Simulation summary

Formula & Symmetry & Method & Result \\
\hline
orthorhombic SrCaPd & No. 62 & r2SCAN & average Sr Bader charge 1.15 e; average Ca Bader charge 1.22 e; average Pd Bader charge -2.38 e \\
hexagonal BaGa$_4$O$_7$ & No. 176 & r2SCAN & average Ba Bader charge 1.63 e; average Ga Bader charge 1.96 e; average O Bader charge -1.35 e \\
monoclinic Ta$_7$Se$_{12}$ & No. 12 & r2SCAN+rVV10 & average Ta Bader charge 1.51 e; average Se Bader charge -0.88 e \\
Cu3TaTe3S & R3m & r2SCAN+rVV10 & average Cu Bader charge 0.22 e; average Ta Bader charge 1.50 e; average Te Bader charge -0.44 e; average S Bader charge -0.85 e \\